- MnIr$_2$ (space group P-3m1): r2SCAN magnetic moment 0.00 Bohr magnetons per atom
- Fm-3m Cu(111) on R-3m KLaTe2(0001): r2SCAN+rVV10 with HSE06 band edges (remark: this method failed a lab check: a barrier's change between two metals on one substrate) E$_c$ − E$_F$ at the interface 2.01 eV, E$_F$ − E$_v$ at the interface -0.05 eV
- MgTeO3 (space group Pnma), electrons: r2SCAN + spin-orbit coupling thermopower at 900 K for a doping level of 1e+18 cm⁻³ -780 μV K⁻¹, thermopower at 900 K for a doping level of 1e+19 cm⁻³ -581 μV K⁻¹, thermopower at 900 K for a doping level of 1e+20 cm⁻³ -383 μV K⁻¹, thermopower at 900 K for a doping level of 1e+21 cm⁻³ -187 μV K⁻¹
- L10-ordered IrMn, +1.5% uniaxial strain along [001]: r2SCAN average transverse strain -0.499 %
- Ba$_2$HoInSe$_5$ (space group Cmc2$_1$): r2SCAN+rVV10 bulk modulus B 41 GPa
- CdZnGe$_2$P$_4$ (space group I-4): r2SCAN elastic constant C$_{16}$ 0.0 GPa
- Fe$_2$NiPd (space group P4/mmm): r2SCAN formation enthalpy -0.09 eV per atom
- FePt(100) [P4/mmm]/YNiBi(110) [F-43m]: r2SCAN+rVV10 shortest distance across the interface 2.55 angstrom, interface dipole Δ 1.25 eV
- Ga$_2$AlP$_3$ (space group Cmc2$_1$): optB88-vdW calculated VBM–CBM gap 1.64 eV
- Cr$_{23}$C$_6$ (space group Fm-3m), neutral V$_\text{Cr}$ defect, site 4a at 0 0 0, Cr-rich: r2SCAN formation energy E$_f$ 0.12 eV
- GeSb$_2$Se$_4$ (space group R-3m), (0001) face, outermost layer Se, subsurface Sb: r2SCAN+rVV10 cleavage energy 19.9 meV/Å², direction-averaged surface stress (tensile positive) 0.1 N/m
- Li$_2$W$_2$O$_7$ (space group P-1): r2SCAN high-frequency relative permittivity 3.48, vibrational part of the static dielectric constant 5.87, index of refraction (n) 1.86, linear birefringence 0.204, below-bandgap Fresnel reflectance 0.091, electronic contribution to the polarizability 14.7 Å³ per formula unit
- GdDyO$_2$(OH)$_2$ (space group Pm): r2SCAN (remark: 4f levels left out) energy above the hull (EAH) 2 meV per atom, D$_{calc}$ 7.10 g/cm^3, net magnetic moment excluding Dy 4f moments 0.00 μB per formula unit
- non-crystalline O$_{60}$La$_{40}$, Ge$_\text{La}$ defect, mean over sites: HSE06 (remark: this method missed its lab check; a learned potential made the glass) vertical (Franck–Condon) 0 → +1 transition level above the VBM 0.75 eV, vertical trap depth below the conduction band edge for q = 0 → +1 4.00 eV, vertical (Franck–Condon) 0 → -1 transition level above the VBM 3.67 eV, vertical trap depth below the conduction band edge for q = 0 → -1 1.08 eV, vertical (Franck–Condon) -1 → 0 transition level above the VBM 0.69 eV, vertical trap depth below the conduction band edge for q = -1 → 0 4.05 eV
- TaNb$_2$WSe$_8$ (space group P-6m2): LDA DOS within ~0.4 eV of E$_F$ 0.578 states/eV per atom
- Fe$_2$Co$_2$PtNi (space group P4/mmm): HSE06 lowest zone-center optical phonon frequency (negative if imaginary) 108.7 cm^-1
- LaNiPoO$_6$ (space group C2): r2SCAN+U mean Bader basin volume V$_{Bader}$ of La 19.4 Å^3, mean Bader basin volume V$_{Bader}$ of Ni 7.5 Å^3, mean Bader basin volume V$_{Bader}$ of Po 11.8 Å^3, mean Bader basin volume V$_{Bader}$ of O 14.4 Å^3
- FeGe$_3$ (space group P-1): r2SCAN Fe 3d orbital occupancy per atom 7.0, Fe 3d-band center vs. E$_F$ (occupied states) -2.18 eV, Ge 4s orbital occupancy per atom 1.5, Ge 4s-band center vs. E$_F$ (occupied states) -8.51 eV, Ge 4p orbital occupancy per atom 2.6, Ge 4p-band center vs. E$_F$ (occupied states) -4.18 eV
- Ba$_4$SbBr$_5$ (space group C2/m), (010) face, 7.4 Å film: PBEsol VBM depth below vacuum 3.12 eV
- AgTe (space group C2/m): r2SCAN+rVV10 Im ε$_{inter}$ at ħω = 3 eV 9.7, Im ε$_{inter}$ at ħω = 5 eV 8.2
- NiMn$_2$Te$_4$ (space group C2/m): r2SCAN absolute value of eQV_zz/h at the manganese nucleus 2.73 MHz, max. NQR freq. (Mn) 0.795 MHz
- ilmenite TiSnO$_3$, Sb$_\text{Sn}$ defect, in the growth that favours it most: r2SCAN+rVV10 with HSE06 band edges (remark: further charges may be stable) defect formation energy E^f for a mid-gap Fermi level 1.04 eV
- Y$_6$In$_2$N (space group Fm-3m), (110) face, outermost layer half a layer of Y, subsurface half a layer of Y and Y$_2$In$_2$N: r2SCAN direction-averaged surface stress (tensile positive) 1.6 N/m
- ordered FrCl$_{0.25}$Br$_{0.75}$ (space group Pm-3m): HSE06 lowest zone-center optical phonon frequency (negative if imaginary) 20.96 cm^-1